At the r²SCAN+rVV10 level, triclinic C15H12ClN3O (space group P-1) shows a unit-cell volume (Z = 2) of 611.8 Å³.
At the PET-OMAD-S (machine-learned potential) level, orthorhombic GeSi3O8 (space group Pmmm) shows a unit cell volume of 98.99 Å³ and a number of atoms in the cell of 12.
At the r²SCAN level, orthorhombic strontium hafnium cobalt phosphide SrHf2CoP4 (space group Cmcm) shows a volume of the conventional unit cell of 629.1 Å³, a number of formula units Z of 4 and a volume per atom of 19.66 Å³.
At the PET-OMAD-S (machine-learned potential) level, rhombohedral PbGe4S2Se3 (space group R3m) shows a volume of the unit cell (hexagonal axes, 30 atoms) of 659.7 Å³ and a volume per atom of 21.99 Å³.
At the r²SCAN+rVV10 level, SnP2O6Cl2 (space group P-3) shows a cell volume V of 203.6 Å³ and a number of atoms in the cell of 11.
At the LDA level, Ca2CdAl7 (space group P4mm) shows a conventional cell volume of 201.5 Å³, a number of atoms in the cell of 10 and a volume per atom of 20.15 Å³.
According to r²SCAN, tetragonal Fe-Co compound Fe8Co (space group I4/mmm) has a unit-cell volume of 209.7 Å³, a number of atoms in the cell of 18 and a volume per atom of 11.65 Å³.
According to PBE, Ru2Co3Si10 (space group I4/mmm) has a unit cell volume (Z = 2) of 413.0 Å³ and a volume per atom of 13.77 Å³.
At the MACE-MPA-0 (machine-learned potential) level, monoclinic PtZrP2Cl2 (space group P2/m) shows a conventional cell volume of 125.4 Å³ and a number of formula units Z of 1.
According to r²SCAN, Ra(N3)2 (space group C2/m) has a unit cell volume (28 atoms) of 509.3 Å³.
According to r²SCAN+U, triclinic CrFe2O3F3 (space group P-1) has a unit cell volume (Z = 4) of 410.0 Å³.
According to r²SCAN, monoclinic lithium yttrium sulfide LiYS2 (space group Cm) has a unit cell volume of 831.6 Å³ and a number of atoms in the cell of 40.